1. GaAl2B2N5 (Imm2): optPBE-vdW (remark: doubtful) hole eff. mass (directional harmonic avg.) 0.712 m_0